First-principles data

MgHfN2 (I41/amd, No. 141) by strained cells' stresses (r2SCAN) -> longitudinal modulus, as AMSET was given it 416 GPa
calcium ferrite-type SrIn2O4 by strained cells' stresses (r2SCAN) -> longitudinal modulus, as AMSET was given it 242 GPa
chalcopyrite AgInS2 (I-42d, No. 122), temperature: 600, bands: hse06, carriers: electrons, doping: 19 by strained cells' stresses (r2SCAN) -> longitudinal modulus, as AMSET was given it 79 GPa
ordered BeGeAs0.5P1.5 (C2, No. 5) by strained cells' stresses (r2SCAN) -> longitudinal modulus, as AMSET was given it 178 GPa
ordered Mg0.5Hg0.5Se0.5S0.5 (P3m1, No. 156) by strained cells' stresses (r2SCAN+rVV10) -> longitudinal modulus, as AMSET was given it 76 GPa
Sb2TeSe2 (C2/m, No. 12) by strained cells' stresses (r2SCAN+rVV10) -> longitudinal modulus, as AMSET was given it 47 GPa
Y3InTe6 (Cmc21, No. 36), temperature: 900, bands: hse06, carriers: holes, doping: 19 by strained cells' stresses (r2SCAN+rVV10) -> longitudinal modulus, as AMSET was given it 73 GPa
Y2Sc2Te3Se2S2 (P2/m, No. 10) by strained cells' stresses (r2SCAN) -> longitudinal modulus, as AMSET was given it 61 GPa
Pb2WO5 (C2/m), temperature: 900, bands: hse06, carriers: electrons, doping: 19 by strained cells' stresses (r2SCAN+U) -> longitudinal modulus, as AMSET was given it 56 GPa
defect chalcopyrite CdGa2S4 (I-4, No. 82) by strained cells' stresses (r2SCAN) -> longitudinal modulus, as AMSET was given it 74 GPa